Computed values

Compound; Space group; System; Functional; Remark; Result
monoclinic Bi1 Ca1 F5; C2/c; -; HSE06+BSE; -; "EB of the lowest-lying direct exciton 1.158 eV; EX (lowest bright state) 4.899 eV; refractive index at 589 nm including excitonic effects 1.840"
YHg2Al2; I4/mmm; on the lattice of YAu2Al2; DFT-r2SCAN; -; N(E) within ~0.2 eV of EF 0.202 states/eV per atom
cubic Co6 La12 Sb1; Im-3; -; DFT-r2SCAN; -; net μ_spin (SOC) 0.70 μB per formula unit
cubic dicobalt silicide; Fm-3m; -; HSEsol; doubtful; net magnetic moment μ 0.42 μB/atom
Sr6MnN5; P63/mcm; -; DFT-r2SCAN; -; cV(298 K) 0.402 J/(g K)
tetragonal Fe2 Ir6 Ni1; P4_2/mnm; -; DFT-r2SCAN; -; "EFG Vzz (Fe) -1.56 ×10²¹ V/m²; iron electric field gradient (EFG) asymmetry parameter 0.05; EFG Vzz (Ni) -1.74 ×10²¹ V/m²; nickel electric field gradient (EFG) asymmetry parameter 0.85; Ni quadrupolar coupling magnitude 6.82 MHz; max. NQR freq. (Ni) 3.80 MHz"
orthorhombic Ir2 Rh1 Sn1 Y3 Zn2; Amm2; -; DFT-r2SCAN; -; density of states at the Fermi energy including spin-orbit interaction 0.65 per eV per atom
hexagonal magnesium germanium nitride; P6_3/mmc; using the FeGeN2 cell parameters; DFT-r2SCAN; -; lowest Γ-point phonon frequency excluding acoustic modes (imaginary reported as negative) 20.74 cm⁻¹